formula  symmetry  system  theory  result
Ge3C  P-3m1  -  GGA-PBEsol  crystal density 5.614 g cm⁻³; nearest-neighbor distance averaged over all atoms 2.118 angstrom; a 3.585 angstrom; c 12.22 angstrom; average distance from the Ge site to the atoms in its nearest-neighbour shell 2.238 angstrom
Co(VO)2(PO4)2  #14  -  r²SCAN+U  K0 107 GPa
Sr2MnZrO6  Fm-3m  -  r²SCAN+U  crystal density 5.58 g cm⁻³
Tm5Ru2  #15  -  r²SCAN  average interband dielectric loss factor ε″ over the 800–2500 nm band 36
MgAlCrO4  #74  -  r²SCAN+U  electron effective mass along the b axis 1.1 m_0; electron mass parallel to the c-axis 2.1 m_0; effective mass of electrons along the crystallographic a axis 2.1 m_0
Sr2SbSnP  P21/m  on the lattice of Sr2SbSnAs  HSE  calculated electronic band gap 0.7 eV
Zr6RuPt  #139  -  r²SCAN  interband ε2 at 0.5 eV 93; interband ε2 at 0.75 eV 65; interband ε2 at 1 eV 40; interband ε2 at 1.25 eV 33; interband ε2 at 1.5 eV 30; interband ε2 at 2 eV 26
HfPd8In2  #12  -  r²SCAN  N(EF) including spin-orbit coupling 0.44 per eV per atom